Simulation summary

| compound | space group | case | method | remark | result | experiment |
|---|---|---|---|---|---|---|
| Li2TeI6 | R-3 | sheet, 1 layer | HSE12s | doubtful | electron effective mass 0.67 m₀ | - |
| CrVO3 | P1, no. 1 | - | r2SCAN+U | - | minimum vanadium–oxygen bond distance d_min 1.94 Å; minimum chromium–oxygen bond distance d_min 1.97 Å | - |
| NH4HCO3 | Pccn, no. 56 | - | r2SCAN+rVV10 | - | calculated band gap 5.88 eV | - |
| Sc3RuPt2 | P4/mmm | - | SG4 | - | density of states N(E) averaged over approximately EF ± 0.4 eV 0.418 states/eV per atom | - |
| NiSnAs | P21/c, no. 14 | - | DFT-r2SCAN | - | reflectance (λ = 450 nm) 59 %; reflectance (λ = 550 nm) 57 %; reflectance (λ = 633 nm) 60 %; reflectance (λ = 650 nm) 59 % | - |
| Nb4GeC2Sb | P-6m2 | - | DFT-r2SCAN | - | real dielectric function ε1(633 nm) -0.86; ε2 at 633 nm 22 | - |
| BaPd2Sn2 | C2/m, no. 12 | - | DFT-r2SCAN | - | free-carrier plasma energy without interband screening 4.35 eV; lowest bare plasma energy over all polarisations 3.94 eV; lowest plasmon energy 11.09 eV; LSPR quality factor −ε′/ε″ (λ = 633 nm) 0.44; solar absorptance αs (opaque) 43 %; daylight transmittance of a 10 nm film 41 % | - |
| suolunite (Ca2Si2O5(OH)2·H2O) | - | - | DFT-r2SCAN | - | ΔHf -2.44 eV/atom | - |
| BaSrRhP | Amm2, no. 38 | - | r2SCAN+rVV10 | - | mean Bader charge on barium atoms 1.09 e; mean Bader charge on strontium atoms 1.32 e; mean Bader charge on rhodium atoms -1.05 e; mean Bader charge on phosphorus atoms -1.37 e | - |
| Pt9Cu2Ag | P4/mmm | - | DFT-r2SCAN | - | total DOS at the Fermi energy calculated with SOC 0.82 per eV per atom | - |
| monoclinic alumina(100)/spinel zinc chromite (100) interface | - | - | r2SCAN+rVV10 with HSE06 band edges | - | hole barrier from the film into the substrate 0.677 eV; electron barrier from the substrate into the film 3.06 eV | - |
| Sr6PbO8 | Fm-3m, no. 225 | - | DFT-r2SCAN | - | minimum lead–oxygen bond distance d_min 2.24 Å; minimum strontium–oxygen bond distance d_min 2.55 Å | - |
| LiAgGeO3 | P212121, no. 19 | - | DFT-PBEsol | - | directional harmonic mean hole mass ⟨1/mh*⟩⁻¹ 2.340 m₀; shear modulus (VRH average) 25.14 GPa; aggregate Young's modulus Y (VRH) 67.70 GPa; highest Γ-point phonon frequency of the simulation cell 784.5 cm^-1; Poisson's ratio (Hill) 0.346; longitudinal acoustic velocity (polycrystalline average) 4.511 km s⁻¹ | - |
| ordered Mg0.75Zn0.25O | Pm-3m, no. 221 | - | DFT-r2SCAN | - | rms atomic displacement of magnesium per Cartesian direction at 0 K 0.048 Å; rms atomic displacement of zinc per Cartesian direction at 0 K 0.039 Å; rms atomic displacement of oxygen per Cartesian direction at 0 K 0.052 Å | - |
| PdAuAl | Cmcm, no. 63 | - | DFT-r2SCAN | - | Drude plasma energy ħΩ_p 7.53 eV; Fermi velocity vF (rms) 11.2 ×10⁵ m/s; ρλ 9.89 ×10⁻¹⁶ Ω m²; ωp,min 6.78 eV; maximum Drude plasma frequency 8.05 eV; ρλ product along the best axis 8.67 ×10⁻¹⁶ Ω m² | - |
| RhBiSb | P21/c | - | DFT-r2SCAN | - | ρ × λ (worst axis) 226 ×10⁻¹⁶ Ω m² | - |
| C4H2ClF6N3O | P-1, no. 2 | - | r2SCAN+rVV10 shifted to the HSE06 gap | - | lowest photon energy with direct absorption coefficient α_dir ≥ 1 μm⁻¹ 4.46 eV; calculated optical absorption onset relative to Eg 0.00 eV; lowest photon energy with direct absorption coefficient α_dir ≥ 10 μm⁻¹ 4.46 eV; 589 nm absorption coefficient due to k-conserving transitions 0.00 per μm; theoretical maximum power conversion efficiency of a 0.5 μm thick solar cell from direct absorption 0.0 % | - |
| AgIn5Se4S4 | P-42m, no. 111 | - | DFT-HSE06 | - | calculated minimum direct band gap 1.38 eV; calculated fundamental gap including spin–orbit effects 1.19 eV | - |
| Y2Se3 | C2/m, no. 12 | - | r2SCAN+rVV10 | - | distance to the convex hull 0.0 meV atom⁻¹; cohesive energy per atom 5.55 eV/atom; mass density 4.84 g/cc | Y2Se3 (Fddd): density = 5.13 g/cm³ |
| V2SiO5 | I41/amd, no. 141 | -3% [001] uniaxial strain | DFT-PBEsol | - | frequency of the lowest Γ-point optical mode (negative values denote imaginary frequencies) 108.1 cm^-1 | - |
| Ac2Ag2In | Cmmm | - | DFT-r2SCAN | - | wavelength at the reflectance minimum 400 nm; reflectance at the dip 49 % | - |
| C18H18CuN8O16 | P-1, no. 2 | - | r2SCAN+rVV10 | - | VB effective density of states at 300 K 1.4e+20 cm^-3; energy offset ΔE to the next same-spin valence band 0.29 eV; ΔE to VB top of opposite spin 0.21 eV | - |
| TaNb3Co4P4 | Pm | at 3 GPa | DFT-r2SCAN | - | lattice parameter a 6.077 Å; unit cell dimension b 3.561 Å; c 6.882 Å; mass density 9.136 g/cc; average nearest-neighbor distance 2.329 Å; shortest center-to-vertex distance in the Ta coordination polyhedron 2.544 Å | - |
| Zr6IrGe2 | P-62m, no. 189 | - | DFT-r2SCAN | - | electric field gradient (EFG) Vzz at germanium nuclei 4.69 ×10²¹ V/m²; Ge quadrupolar asymmetry parameter ηQ 0.00; magnitude of e²qQ/h at the Ge site 22.2 MHz; highest pure quadrupole resonance frequency of germanium 3.71 MHz | - |
| 51R-SiC | - | (01-12) slab, top layer C (out of Si3C3), then SiC (out of Si5C5), Si2C2 (out of Si3C3), half a layer of Si2C2 and Si2C2 | DFT-r2SCAN | - | work function 4.91 eV | SiC (4H, P63mc): work function = 4.5 eV |
| K2LiAsO4 | C2/m, no. 12 | - | DFT-r2SCAN | - | electric field gradient (EFG) Vzz at lithium nuclei 0.122 ×10²¹ V/m²; Li quadrupolar asymmetry parameter ηQ 0.02; magnitude of e²qQ/h at the Li site 0.118 MHz; highest pure quadrupole resonance frequency of lithium 0.059 MHz; electric field gradient (EFG) Vzz at arsenic nuclei -1.10 ×10²¹ V/m²; As quadrupolar asymmetry parameter ηQ 0.11 | - |
| Sr2CoTaO6 | Fm-3m | - | CHGNet 0.3.0 (machine-learned potential) | - | average volume per atom 12.8 Å³ per atom | - |
| Sc2SiSe | I41/amd, no. 141 | - | r2SCAN+rVV10 | - | incompressibility 84 GPa | - |
| TaTiW2 | Pmma, no. 51 | 4/4 SL | DFT-r2SCAN | - | reflectance at 589 nm 46.83 %; real part of the complex refractive index at 589 nm 2.641; extinction coefficient k at 589 nm 2.571; real part of the complex refractive index at 193 nm 1.301; extinction coefficient k at 193 nm 3.151 | - |
| Ba2Mn(OH)6 | P21/c | - | r2SCAN+U | - | TN 2.6 K; magnetic ordering temperature in the mean-field approximation 4.0 K; Curie–Weiss temperature -7.8 K; energy span of the magnon dispersion 0.59 meV; maximum magnon velocity v_max 0.39 km s⁻¹; lowest magnon propagation speed 0.17 km s⁻¹ | - |
| Y2CoRhGa | Imm2, no. 44 | - | DFT-r2SCAN | - | Curie temperature 168 K; magnetic ordering temperature in the mean-field approximation 227 K; Curie–Weiss temperature 227 K; energy span of the magnon dispersion 212 meV | - |
| Zr2FePd9 | P4/mmm | - | DFT-r2SCAN | - | electric field gradient (EFG) Vzz at zirconium nuclei -0.05 ×10²¹ V/m²; Zr quadrupolar asymmetry parameter ηQ 0.33; magnitude of e²qQ/h at the Zr site 0.216 MHz; highest pure quadrupole resonance frequency of zirconium 0.063 MHz; electric field gradient (EFG) Vzz at iron nuclei -0.62 ×10²¹ V/m²; Fe quadrupolar asymmetry parameter ηQ 0.27 | - |